Calculated properties

[HSE06 + SOC] PbTi(PO4)2 in C2/c, holes: S (900 K, doping 1e+18 cm⁻³) = 796 μV/K, S (900 K, doping 1e+19 cm⁻³) = 598 μV/K, S (900 K, doping 1e+20 cm⁻³) = 399 μV/K, S (900 K, doping 1e+21 cm⁻³) = 196 μV/K
[rev-vdW-DF2] PdCuAl2 in No. 123: softest optical mode frequency at q = 0 (negative if unstable) = 73.86 1/cm